Computed values

rev-vdW-DF2 predicts that HfW4Se10 in P-3m1 has a unit cell volume of 317.1 Å³ and a number of formula units Z of 1.
DFT-LDA gives Sn4Pb9Si3 in P3m1 a unit cell volume (16 atoms) of 517.8 Å³ and a volume per atom of 32.36 Å³.
HISS predicts that V2AlZn2 in P1 has a unit cell volume (Z = 1) of 69.91 Å³.
DFT-LDA gives GeSi₃ in Pmm2 a unit cell volume of 160.4 Å³, a number of formula units Z of 2 and a volume per atom of 20.05 Å³.
r2SCAN meta-GGA predicts that MgLiB in P6₃/mmc has a unit cell volume of 179.3 Å³ and a number of atoms in the cell of 12.
r2SCAN+rVV10 predicts that Cs2Mo6Te3Se3 in P-6 has a unit cell volume of 385.6 Å³ and a number of formula units Z of 1.
HSE06 hybrid DFT predicts that In₃Pt₂Rh₂Sc in Cm has a unit cell volume of 269.9 Å³ and a number of atoms in the cell of 16.
HSE12s gives AuY in Cmcm a unit cell volume (8 atoms) of 192.3 Å³ and a volume per atom of 24.04 Å³.
r2SCAN+SOC gives RbScCdF6 in P312 a unit cell volume of 168.6 Å³ and a number of formula units Z of 1.
PET-OMat-S+D3(BJ) (machine-learned potential) predicts that Ca4P2HBr in R-3m has a unit cell volume (hexagonal axes) of 555.4 Å³ and a number of formula units Z of 3.
PET-OMAD-S (machine-learned potential) gives ZnWN2 in P63/mmc a unit cell volume of 78.36 Å³, a number of formula units Z of 2 and a volume per atom of 9.796 Å³.
r2SCAN+rVV10 gives NpHg₃Se₂Cl₆ in C2/m a unit cell volume (24 atoms) of 681.4 Å³ and a volume per atom of 28.39 Å³.